Computed values

We ran r2SCAN on intermetallic Ni9In2Sn in P4/mmm and found that its states at the Fermi level per eV per atom of its element (Ni 3d) is 0.89, its states at the Fermi level per eV per atom of its element (In 5s) is 0.11, its states at the Fermi level per eV per atom of its element (In 5p) is 0.16, its states at the Fermi level per eV per atom of its element (Sn 5s) is 0.078 and its states at the Fermi level per eV per atom of its element (Sn 5p) is 0.20.
When intermetallic CaPt2Zn in R-3m is calculated with r2SCAN, the states at the Fermi level per eV per atom of its element (Ca 3d) is 0.25, the states at the Fermi level per eV per atom of its element (Pt 5d) is 0.21 and the states at the Fermi level per eV per atom of its element (Zn 3d) is 0.011.
We ran r2SCAN on intermetallic Pd2Au5Zn5 in C2/m and found that its states at the Fermi level per eV per atom of its element (Pd 4d) is 0.25, its states at the Fermi level per eV per atom of its element (Au 5d) is 0.079 and its states at the Fermi level per eV per atom of its element (Zn 3d) is 0.006.
We ran r2SCAN on intermetallic Sc2PtCu in Fm-3m and found that its states at the Fermi level per eV per atom of its element (Sc 3d) is 0.64, its states at the Fermi level per eV per atom of its element (Pt 5d) is 0.18 and its states at the Fermi level per eV per atom of its element (Cu 3d) is 0.12.
When ZrTi2Pd4Sb4 (zirconium titanium palladium antimonide) in Pm is calculated with r2SCAN, the states at the Fermi level per eV per atom of its element (Zr 4d) is 0.36, the states at the Fermi level per eV per atom of its element (Ti 3d) is 0.56, the states at the Fermi level per eV per atom of its element (Pd 4d) is 0.11, the states at the Fermi level per eV per atom of its element (Sb 5s) is 0.008 and the states at the Fermi level per eV per atom of its element (Sb 5p) is 0.13.
We ran r2SCAN on Ta4SnB3 (tantalum tin boride) in P63/mmc and found that its states at the Fermi level per eV per atom of its element (Ta 5d) is 0.34, its states at the Fermi level per eV per atom of its element (Sn 5s) is 0.007, its states at the Fermi level per eV per atom of its element (Sn 5p) is 0.10 and its states at the Fermi level per eV per atom of its element (B 2p) is 0.063.
We ran r2SCAN on intermetallic Rh4Zn3In in R-3m and found that its states at the Fermi level per eV per atom of its element (Rh 4d) is 0.59, its states at the Fermi level per eV per atom of its element (Zn 3d) is 0.017, its states at the Fermi level per eV per atom of its element (In 5s) is 0.051 and its states at the Fermi level per eV per atom of its element (In 5p) is 0.18.
We ran r2SCAN on Ni3Cu in Pmmm and found that its states at the Fermi level per eV per atom of its element (Ni 3d) is 1.22 and its states at the Fermi level per eV per atom of its element (Cu 3d) is 0.27.
When intermetallic Ti2Ga3Al in Cmmm is calculated with r2SCAN, the states at the Fermi level per eV per atom of its element (Ti 3d) is 0.76, the states at the Fermi level per eV per atom of its element (Ga 4s) is 0.025, the states at the Fermi level per eV per atom of its element (Ga 4p) is 0.10 and the states at the Fermi level per eV per atom of its element (Al 3p) is 0.12.
When Ge1 Mg4 Ru2 Si1 in P-6m2 is calculated with r2SCAN, the states at the Fermi level per eV per atom of its element (Ru 4d) is 0.90, the states at the Fermi level per eV per atom of its element (Ge 4s) is 0.047, the states at the Fermi level per eV per atom of its element (Ge 4p) is 0.63 and the states at the Fermi level per eV per atom of its element (Si 3p) is 0.64.
When Sr2AuSb2 (strontium gold antimonide) in C2/m is calculated with r²SCAN+rVV10, the states at the Fermi level per eV per atom of its element (Sr 4d) is 0.058, the states at the Fermi level per eV per atom of its element (Au 5d) is 0.014, the states at the Fermi level per eV per atom of its element (Sb 5s) is 0.012 and the states at the Fermi level per eV per atom of its element (Sb 5p) is 0.056.
We ran r2SCAN on CeEu2Si4 (cerium europium silicide) in Immm and found that its states at the Fermi level per eV per atom of its element (Ce 5d) is 0.27, its states at the Fermi level per eV per atom of its element (Ce 4f) is 1.42, its states at the Fermi level per eV per atom of its element (Eu 5d) is 0.51, its states at the Fermi level per eV per atom of its element (Eu 4f) is 0.67 and its states at the Fermi level per eV per atom of its element (Si 3p) is 0.16.
We ran r2SCAN on La5Ru3 in P-1 and found that its states at the Fermi level per eV per atom of its element (La 5d) is 0.70, its states at the Fermi level per eV per atom of its element (La 4f) is 0.061 and its states at the Fermi level per eV per atom of its element (Ru 4d) is 0.37.
When intermetallic CoPd8 in I4/mmm is calculated with r2SCAN, the states at the Fermi level per eV per atom of its element (Co 3d) is 0.80 and the states at the Fermi level per eV per atom of its element (Pd 4d) is 0.90.
We ran r2SCAN on Dy3Ru4Al12 in P63/mmc and found that its states at the Fermi level per eV per atom of its element (Dy 5d) is 0.59, its states at the Fermi level per eV per atom of its element (Ru 4d) is 0.55 and its states at the Fermi level per eV per atom of its element (Al 3p) is 0.23.
When PdGe2 (palladium germanide) in Pnnm is calculated with r2SCAN, the states at the Fermi level per eV per atom of its element (Pd 4d) is 0.17, the states at the Fermi level per eV per atom of its element (Ge 4s) is 0.044 and the states at the Fermi level per eV per atom of its element (Ge 4p) is 0.36.
When intermetallic Nd3Cu4Sn4 in Immm is calculated with r2SCAN, the states at the Fermi level per eV per atom of its element (Nd 5d) is 0.34, the states at the Fermi level per eV per atom of its element (Cu 3d) is 0.068, the states at the Fermi level per eV per atom of its element (Sn 5s) is 0.011 and the states at the Fermi level per eV per atom of its element (Sn 5p) is 0.19.
When Ca2MgIr3Ge4 (calcium magnesium iridium germanide) in P-4m2 is calculated with r2SCAN, the states at the Fermi level per eV per atom of its element (Ca 3d) is 0.42, the states at the Fermi level per eV per atom of its element (Ir 5d) is 0.64, the states at the Fermi level per eV per atom of its element (Ge 4s) is 0.034 and the states at the Fermi level per eV per atom of its element (Ge 4p) is 0.49.
We ran r²SCAN+rVV10 on intermetallic BaCuBi3 in Pmn21 and found that its states at the Fermi level per eV per atom of its element (Ba 5d) is 0.31, its states at the Fermi level per eV per atom of its element (Cu 3d) is 0.13, its states at the Fermi level per eV per atom of its element (Bi 6s) is 0.040 and its states at the Fermi level per eV per atom of its element (Bi 6p) is 0.58.
We ran r2SCAN on Ca3Mg2Ag7 in R-3m and found that its states at the Fermi level per eV per atom of its element (Ca 3d) is 0.62 and its states at the Fermi level per eV per atom of its element (Ag 4d) is 0.046.
We ran r2SCAN on intermetallic MgPdPt3 in P21/m and found that its states at the Fermi level per eV per atom of its element (Pd 4d) is 0.86 and its states at the Fermi level per eV per atom of its element (Pt 5d) is 0.97.
We ran r2SCAN on intermetallic V5Ru3 in Cmmm and found that its states at the Fermi level per eV per atom of its element (V 3d) is 0.76 and its states at the Fermi level per eV per atom of its element (Ru 4d) is 0.32.
When intermetallic Ti5AuAl2 in I4/mmm is calculated with r2SCAN, the states at the Fermi level per eV per atom of its element (Ti 3d) is 0.91, the states at the Fermi level per eV per atom of its element (Au 5d) is 0.12 and the states at the Fermi level per eV per atom of its element (Al 3p) is 0.17.
We ran r2SCAN on intermetallic In2GaSn2 in C2/m and found that its states at the Fermi level per eV per atom of its element (In 5s) is 0.13, its states at the Fermi level per eV per atom of its element (In 5p) is 0.28, its states at the Fermi level per eV per atom of its element (Ga 4s) is 0.098, its states at the Fermi level per eV per atom of its element (Ga 4p) is 0.31, its states at the Fermi level per eV per atom of its element (Sn 5s) is 0.075 and its states at the Fermi level per eV per atom of its element (Sn 5p) is 0.44.
When intermetallic HfMoAl in Pnma is calculated with r2SCAN, the states at the Fermi level per eV per atom of its element (Hf 5d) is 0.61, the states at the Fermi level per eV per atom of its element (Mo 4d) is 0.57 and the states at the Fermi level per eV per atom of its element (Al 3p) is 0.22.
When P2 Se3 Te1 Y6 in C2/m is calculated with r2SCAN, the states at the Fermi level per eV per atom of its element (Y 4d) is 0.47, the states at the Fermi level per eV per atom of its element (P 3p) is 0.036, the states at the Fermi level per eV per atom of its element (Te 5s) is 0.004, the states at the Fermi level per eV per atom of its element (Te 5p) is 0.050 and the states at the Fermi level per eV per atom of its element (Se 4p) is 0.048.
When LaRh4O8 in C2/m is calculated with r2SCAN, the states at the Fermi level per eV per atom of its element (La 5d) is 0.028, the states at the Fermi level per eV per atom of its element (La 4f) is 0.015, the states at the Fermi level per eV per atom of its element (Rh 4d) is 0.30 and the states at the Fermi level per eV per atom of its element (O 2p) is 0.088.
When Ca2Co2RhIr2B4 in Fmmm is calculated with r2SCAN, the states at the Fermi level per eV per atom of its element (Ca 3d) is 0.19, the states at the Fermi level per eV per atom of its element (Co 3d) is 0.58, the states at the Fermi level per eV per atom of its element (Rh 4d) is 0.32, the states at the Fermi level per eV per atom of its element (Ir 5d) is 0.47 and the states at the Fermi level per eV per atom of its element (B 2p) is 0.33.
When Mg2CrTiN4 (magnesium chromium titanium nitride) in P2/m is calculated with r2SCAN, the states at the Fermi level per eV per atom of its element (Cr 3d) is 0.54, the states at the Fermi level per eV per atom of its element (Ti 3d) is 0.057 and the states at the Fermi level per eV per atom of its element (N 2p) is 0.16.
When Au2 Cu1 Hf1 Sc2 Zn3 in Amm2 is calculated with r2SCAN, the states at the Fermi level per eV per atom of its element (Sc 3d) is 1.15, the states at the Fermi level per eV per atom of its element (Hf 5d) is 1.17, the states at the Fermi level per eV per atom of its element (Cu 3d) is 0.081, the states at the Fermi level per eV per atom of its element (Au 5d) is 0.083 and the states at the Fermi level per eV per atom of its element (Zn 3d) is 0.011.
We ran r2SCAN on Ca2BiPtO6 (calcium bismuth platinum oxide) in P21/c and found that its states at the Fermi level per eV per atom of its element (Ca 3d) is 0.007, its states at the Fermi level per eV per atom of its element (Bi 6s) is 0.12, its states at the Fermi level per eV per atom of its element (Bi 6p) is 0.002, its states at the Fermi level per eV per atom of its element (Pt 5d) is 0.11 and its states at the Fermi level per eV per atom of its element (O 2p) is 0.078.
We ran r2SCAN on intermetallic BaAu2Zn3 in P6/mmm and found that its states at the Fermi level per eV per atom of its element (Ba 5d) is 1.09, its states at the Fermi level per eV per atom of its element (Au 5d) is 0.090 and its states at the Fermi level per eV per atom of its element (Zn 3d) is 0.007.